First-principles data

PdCuAu in I4mm by r²SCAN => theoretical fundamental gap including spin–orbit effects 0.00 eV